Simulation summary

Calculations on Ca3Al2N4 [C2/c, No. 15] (temperature: 300) with PET-OMAD, anharmonic (SCPH), static frequency at 300 K, on a structure that the potential relaxed and DFT didn't yield a static frequency of the lowest Γ-point optical phonon at room temperature from SCPH with a machine-learned potential of 123 cm-1.